Simulation summary

Crystal	Space group	Theory	Result
tetragonal ZnAl₂SnN₄	I-4, tetragonal	r²SCANh	unit-cell volume (Z = 2) 187.7 Å³
monoclinic ZrNb₂MoN₄	P2/m, monoclinic	MACE-MPA-0 (machine-learned potential)	volume of the unit cell (Z = 1) 88.81 Å³
orthorhombic FeTi₂Si₂	Immm, orthorhombic	hybrid DFT (HSE06)	unit cell volume (Z = 2) 135.1 Å³
hexagonal Ti₂ZnN	P6₃/mmc, hexagonal	r²SCAN+rVV10	unit-cell volume 103.2 Å³; number of formula units Z 2
GaAl3N4	Cc	DFT (r2SCAN)	unit-cell volume 340.6 Å³; number of atoms in the cell 32; volume per atom 10.65 Å³
monoclinic KTl₃F₆	P2₁/c, monoclinic	DFT (r2SCAN)	conventional cell volume 388.6 Å³; number of formula units Z 2
orthorhombic PtAg₂	Cmcm, orthorhombic	r²SCAN+rVV10	cell volume (Z = 4) 194.8 Å³
cubic LaYTi₂S₆	Fm-3m, cubic	DFT (PBEsol)	volume of the conventional unit cell 793.9 Å³; number of atoms in the cell 40; volume per atom 19.85 Å³
monoclinic AgCuAl₂	Cm, monoclinic	SevenNet-0 (machine-learned potential)	unit cell volume 121.5 Å³; number of formula units Z 2
A15 Cr₃Si	-	DFT (PBE)	unit cell volume (Z = 2) 91.92 Å³; volume per atom 11.49 Å³
trigonal ordered ZnS₀.₅Se₀.₅	P3m1, trigonal	Stillinger-Weber (force field)	conventional cell volume (4 atoms) 85.70 Å³
Nb₂AlC MAX phase	P6₃/mmc, hexagonal	DFT (r2SCAN)	unit cell volume 116.4 Å³; number of formula units Z 2
hexagonal InMo₃Te₃	P6₃/m, hexagonal	r²SCAN+rVV10	unit-cell volume (Z = 2) 354.8 Å³
tetragonal ZnZrN₂	I4₁/amd, tetragonal	DFT (PBEsol)	unit cell volume (16 atoms) 182.2 Å³
tetragonal ordered Cs₀.₅Rb₀.₅MgBi	P4mm, tetragonal	r²SCAN-L	cell volume (6 atoms) 223.0 Å³; volume per atom 37.16 Å³
monoclinic K₂Pa₂UTe₆	C2/m, monoclinic	r²SCAN+rVV10	volume of the unit cell (22 atoms) 843.3 Å³
cubic Sr₂CuFeO₆	Fm-3m, cubic	r²SCAN+U	cell volume V 451.2 Å³; number of atoms in the cell 40
Zn5O4	P-4m2	DFT (r2SCAN)	cell volume V 872.6 Å³; number of formula units Z 8
hexagonal TiRh₆Si₄	P-6m2, hexagonal	DFT (r2SCAN)	unit cell volume 152.3 Å³; number of atoms in the cell 11
cubic CeRuH₃	Pm-3m, cubic	DFT (r2SCAN)	unit-cell volume (5 atoms) 52.20 Å³
CsHI2	I4/mcm	DFT (PBEsol)	conventional cell volume 649.1 Å³; number of atoms in the cell 16
trigonal In₆N₄PAs	P3m1, trigonal	optB88-vdW	volume of the conventional unit cell 239.8 Å³; number of atoms in the cell 12; volume per atom 19.98 Å³
hexagonal LiPbN	P6₃mc, hexagonal	DFT (r2SCAN)	unit-cell volume (Z = 2) 102.8 Å³
rhombohedral SmAgO₂	R-3m, rhombohedral	MACE-MPA-0 (machine-learned potential)	unit-cell volume (hexagonal axes) 219.0 Å³; number of atoms in the cell 12
rhombohedral MgPb₃S₂Se₂	R3m, rhombohedral	HSEsol	unit-cell volume (hexagonal axes) 597.6 Å³; number of atoms in the cell 24
orthorhombic MgLu₂O₄	Imma, orthorhombic	r²SCAN+D3(BJ)-ATM	unit cell volume 367.8 Å³; number of atoms in the cell 28
tetragonal SrMoSe₄	I4₁/amd, tetragonal	hybrid DFT (HSE06)	unit cell volume 803.5 Å³; number of atoms in the cell 24
monoclinic TaWMoAsP₂	Cm, monoclinic	MACE-MPA-0 (machine-learned potential)	cell volume V 362.0 Å³; number of atoms in the cell 24
rhombohedral BaCdO₂	R-3m, rhombohedral	vdW-DF-cx	volume of the unit cell (hexagonal axes, Z = 3) 198.8 Å³
cubic YAl₂	Fd-3m, cubic	DFT (PBE)	unit cell volume 487.3 Å³; number of atoms in the cell 24; volume per atom 20.31 Å³
CsPdF6	R-3	DFT (r2SCAN)	conventional cell volume (hexagonal axes, Z = 3) 407.0 Å³
CaYPd2	P1	DFT (r2SCAN)	unit cell volume 280.8 Å³; number of formula units Z 3